1. Au5Al (space group P-62m): GGA-PBEsol unit cell volume 99.74 Å³, number of atoms in the cell 6, volume per atom 16.62 Å³
2. AgSbTe (space group Pnma, no. 62): r2SCAN meta-GGA cell volume 400.1 Å³, number of formula units Z 4, volume per atom 33.34 Å³
3. Rh2P (space group Fm-3m, no. 225): r2SCAN meta-GGA unit cell volume 167.0 Å³, number of formula units Z 4
4. anatase TiO2 (space group I41/amd): r2SCAN+rVV10 unit-cell volume (12 atoms) 135.8 Å³
5. Au2SnBi (space group P-6m2): PET-OMAD-S (machine-learned potential) unit cell volume (4 atoms) 95.44 Å³
6. Ni3Cu2Pt (space group C2/m): EAM (force field) conventional cell volume 136.7 Å³, number of atoms in the cell 12
7. AgIrS2 (space group R-3m, no. 166): DFT-LDA cell volume (hexagonal axes, 12 atoms) 226.4 Å³
8. Ag2Zn3Ga3 (space group R32): GGA-PBEsol unit cell volume (hexagonal axes) 379.1 Å³, number of formula units Z 3
9. Cd3BeTe4 (space group I-42m, no. 121): HSE06 hybrid DFT unit cell volume (16 atoms) 504.8 Å³
10. Sc2InC (space group P6_3/mmc, no. 194): GGA-PBEsol cell volume V 144.4 Å³, number of formula units Z 2, volume per atom 18.05 Å³
11. CrOF3 (space group P4_2/mnm, no. 136): r2SCAN+rVV10 volume of the unit cell (20 atoms) 227.6 Å³, volume per atom 11.38 Å³
12. ordered Mg0.5Zn0.5S0.5Se0.5 (space group P3m1, no. 156): GGA-PBE volume of the conventional unit cell 93.47 Å³, number of atoms in the cell 4
13. Zr3Ni4As4 (space group I-42m, no. 121): r2SCAN meta-GGA unit cell volume 383.0 Å³, number of formula units Z 2
14. ScPo2 (space group P-3m1, no. 164): vdW-DF-cx cell volume (Z = 1) 93.27 Å³
15. Ta3Cr2 (space group I4/mmm): r2SCAN meta-GGA cell volume V (10 atoms) 153.4 Å³
16. Sr3In4O9 (space group R3, no. 146): HSE06 hybrid DFT unit cell volume (hexagonal axes, Z = 3) 701.7 Å³, volume per atom 14.62 Å³
17. Ru2CoAl4 (space group R-3m): HSE06 hybrid DFT unit-cell volume (hexagonal axes) 293.3 Å³, number of atoms in the cell 21
18. Cs2AgSbCl6 (space group I4/mmm, no. 139): PET-MAD-S 1.6+D3(BJ) (machine-learned potential) unit cell volume 602.8 Å³, number of atoms in the cell 20
19. BaScLiSSe2 (space group Cmcm, no. 63): r2SCAN meta-GGA volume of the conventional unit cell 564.4 Å³, number of formula units Z 4, volume per atom 23.52 Å³
20. YMoN3 (space group Pmc2_1, no. 26): PET-OMat-S+D3(BJ) (machine-learned potential) unit cell volume (Z = 2) 128.1 Å³
21. ordered Ba0.25Sr0.75O (space group Cmmm, no. 65): r2SCAN meta-GGA conventional cell volume (16 atoms) 292.3 Å³
22. Co (space group Fm-3m, no. 225): SevenNet-l3i5 (machine-learned potential) volume of the unit cell (4 atoms) 43.76 Å³
23. MgSn3PbSe5 (space group Cm, no. 8): optPBE-vdW unit cell volume (20 atoms) 552.1 Å³, volume per atom 27.61 Å³
24. Cr2Ge4SeTe5 (space group C2/m): SevenNet-0 (machine-learned potential) unit cell volume 606.8 Å³, number of formula units Z 2